DFT results

| Formula | Space group | System | Method | Result |
|---|---|---|---|---|
| Ba2LuO3F | P4/nmm, #129 | - | DFT-HSE06 | lowest optical phonon at the zone centre (negative if imaginary) 38.89 cm⁻¹ |
| Ti6CSb | R-3, #148 | - | MACE-MPA-0 (machine-learned potential) | lowest optical phonon at the zone centre (negative if imaginary) 83.30 cm⁻¹ |
| Zn2PBr | I-42d, #122 | -1% uniaxial strain along [001] | DFT-PBEsol | lowest optical phonon at the zone centre (negative if imaginary) 46.68 cm⁻¹; mean electronic relative permittivity 6.719; long-wavelength refractive index (mean over directions) 2.592; birefringence (extraordinary less ordinary index) 0.033 |
| In2BiSbS2 | Cm, #8 | -2% uniaxial strain along [010] | r2SCAN+D3(BJ) | lowest optical phonon at the zone centre (negative if imaginary) 43.00 cm⁻¹ |
| AlGa3P2Sb2 | C2 | - | DFT-PBEsol | lowest optical phonon at the zone centre (negative if imaginary) 68.27 cm⁻¹ |
| PdAg8 | I4/mmm | - | DFT-r2SCAN | lowest optical phonon at the zone centre (negative if imaginary) 91.95 cm⁻¹ |
| CaPb2Te3 | Immm | - | PET-OMat-S (machine-learned potential) | lowest optical phonon at the zone centre (negative if imaginary) 36.21 cm⁻¹ |
| ZnAlSbTe | R3m, #160 | - | DFT-PBEsol | lowest optical phonon at the zone centre (negative if imaginary) 43.79 cm⁻¹ |